Computed values

Task: estimate the DFT-r2SCAN result for the monoclinic Ru2La5 (001) surface (space group C2/c) (outermost layer La, subsurface La and La and, on the other side, outermost layer La, subsurface La and Ru).
Answer: γ_avg 0.88 J m-2 and mean surface stress (f_xx + f_yy)/2 (tension positive) 0.7 N/m

Task: estimate the DFT-r2SCAN result for tetragonal In9MgY2 (space group P4/mmm) (remark: metallic, and in good metals electrons carry most of the heat).
Answer: ratio of bulk to shear moduli (K/G) 3.92, speed of longitudinal sound waves 3.25 km/s, transverse sound velocity 1.42 km/s, v_m 1.60 km/s, Debye temp. 164 K and minimum lattice thermal conductivity κ_min 0.40 W/mK

Q: What does PBEsol+DMFT give for rhombohedral Ru2MnMg (space group R-3m)?
A: The highest long-lived on-site d-electron moment in the paramagnetic (PM) phase is 2.693 Bohr magnetons and the max. d-shell μ_inst is 3.086 Bohr magnetons.

Task: estimate the DFT-r2SCAN result for tetragonal Rh2Mg4Sr (space group P4_2/mnm).
Answer: NN Mg–Rh separation 2.69 Å and NN Sr–Rh separation 3.19 Å

Task: estimate the HSE06+D3(BJ) result for a neutral C interstitial in CuN3C3H4Cl (space group P-1) (24-atom cell, from the pure elements) (remark: doubtful: it includes the strain energy of another functional's geometry).
Answer: energy of formation 3.76 eV

Task: estimate the r²SCAN+rVV10 and r²SCAN result for monoclinic Ga2MgTe2Se2 (space group C2).
Answer: k²_max (thickness-shear mode) 0.6 %, highest e_31,f under substrate clamping 0.19 C/m2 and maximum thin-film energy harvesting figure of merit 0.42 GPa

Q: What does TM give for orthorhombic potassium metatitanate (space group Imm2)?
A: The heat of formation is -2.39 eV atom⁻¹.
In the lab, K2TiO3 (Cmcm) shows a formation enthalpy of -1610 kJ/mol.

Q: What does PET-OMAD-S (machine-learned potential) give for tetragonal ordered In0.4Ga0.2Al0.4N (space group I-4m2)?
A: The C44 is 100.0 GPa, the Poisson's ratio from the Hill-averaged bulk and shear moduli is 0.299, the empirically predicted hardness H_V is 11.52 GPa, the speed of sound (longitudinal, polycrystalline) is 6.884 km/s, the aggregate shear-wave velocity V_S is 3.686 km/s and the Debye temperature from elastic wave velocities is 527.9 K.